Computed values

formula, symmetry, theory, result
Ba2Ru2Cu4P5, I4mm, r2SCAN, cell volume V 475.0 Å³; number of atoms in the cell 26
LaAuBi, P63/mmc, PBE, cell volume V (Z = 2) 170.0 Å³; volume per atom 28.33 Å³
Au2Pd3In, P-6m2, PBEsol, cell volume V (Z = 1) 99.55 Å³
Hf3ZrO8, C2/m, r2SCAN, cell volume V 303.3 Å³; number of formula units Z 2